Simulation summary

crystal	space group	functional	remark	result
Pd2In3	P-3m1, #164	DFT (PBEsol)	-	volume of the unit cell 98.18 Å³; number of atoms in the cell 5; volume per atom 19.64 Å³
HfWO5	I4mm	DFT (PBEsol)	-	cell volume V 268.6 Å³; number of formula units Z 2; volume per atom 19.18 Å³
chalcopyrite CdSiAs2	-	r2SCAN meta-GGA	-	cell volume (Z = 4) 383.5 Å³; volume per atom 23.97 Å³
In2ScAlN4	Pm, #6	PET-OMat-S (machine-learned potential)	-	unit cell volume 114.1 Å³; number of atoms in the cell 8
RuZn	Pm-3m, #221	vdW-DF-cx	-	conventional cell volume 26.65 Å³; number of atoms in the cell 2; volume per atom 13.33 Å³
ThCr2Si2-type RbCo2Se2	-	r2SCAN meta-GGA	-	volume of the unit cell (10 atoms) 219.6 Å³
CaHI2	C2/m, #12	r2SCAN+rVV10	-	unit-cell volume 534.9 Å³; number of formula units Z 4; volume per atom 33.43 Å³
HfSe2	Pca21	DFT (PBEsol)	-	cell volume 266.1 Å³; number of formula units Z 4
CdS	P4_2/mnm, #136	r2SCAN meta-GGA	-	cell volume V 212.6 Å³; number of atoms in the cell 8
SrPtAl2	P2_1/m, #11	DFT (PBEsol)	-	unit-cell volume (Z = 2) 173.4 Å³
CdHgZn2S3Se	Cm, #8	TPSSh	-	unit-cell volume 378.1 Å³; number of formula units Z 2; volume per atom 23.63 Å³
Hf3Zr3Ti2O16	C2, #5	DFT (PBE)	-	volume of the conventional unit cell 538.6 Å³; number of formula units Z 2
Ag8Fe	I4/mmm, #139	SevenNet-l3i5 (machine-learned potential)	not the ground state	unit cell volume 315.6 Å³; number of atoms in the cell 18
Cu2Au2SnPbO4	C2	HSE06 hybrid DFT	-	unit cell volume (20 atoms) 325.8 Å³
InGa2P3	I-4m2, #119	DFT (PBEsol)	-	unit cell volume 261.3 Å³; number of formula units Z 2
C4H7BrINS2	Cc, #9	rVV10	-	cell volume 889.4 Å³; number of atoms in the cell 64; volume per atom 13.90 Å³
Si2CN	R-3m, #166	PET-MAD-S 1.6 (machine-learned potential)	-	conventional cell volume (hexagonal axes) 103.9 Å³; number of atoms in the cell 12
FrRb2TaO4	I-42m	MS1	-	conventional cell volume 394.2 Å³; number of atoms in the cell 16
CoNiCu3	Imm2, #44	r2SCAN meta-GGA	-	volume of the conventional unit cell (Z = 2) 111.7 Å³
ZrHfO4	Cmmm, #65	DFT (PBEsol)	-	volume of the conventional unit cell 150.4 Å³; number of atoms in the cell 12; volume per atom 12.54 Å³
KPb2Cl5	Cmmm, #65	r2SCAN+rVV10	-	cell volume 516.3 Å³; number of formula units Z 2
Hf2ZrTaN4	I-4m2, #119	DFT (PBEsol)	-	unit cell volume 179.8 Å³; number of formula units Z 2
Al2Se2Te	Immm, #71	MACE-MPA-0 (machine-learned potential)	-	unit cell volume 241.3 Å³; number of formula units Z 2
CdIn	P-6m2, #187	DFT (PBE)	-	cell volume (Z = 1) 51.40 Å³
Th3P4-type La3S4	-	r2SCAN meta-GGA	-	cell volume 671.7 Å³; number of formula units Z 4
CsKNaSb	P-3m1, #164	vdW-DF3-opt2	-	unit cell volume (Z = 2) 322.6 Å³
Hg5S3Se2	C2, #5	Stillinger-Weber (force field)	-	cell volume V 525.6 Å³; number of atoms in the cell 20
LaAgTi2O6	P4/mmm, #123	r2SCAN+D3(BJ)	-	unit cell volume 116.1 Å³; number of atoms in the cell 10
Mg2CuAlS4	I-42m, #121	HSE06 hybrid DFT	-	volume of the conventional unit cell (16 atoms) 329.4 Å³
Li2BiNbO6	R3, #146	DFT (PBEsol)	-	unit-cell volume (hexagonal axes, 30 atoms) 330.7 Å³; volume per atom 11.02 Å³
NaHgH3	Pm-3m, #221	DFT (PBEsol)	-	volume of the unit cell 60.95 Å³; number of formula units Z 1
CaPtGe2	R-3m, #166	vdW-DF3-opt1	-	unit-cell volume (hexagonal axes) 235.2 Å³; number of atoms in the cell 12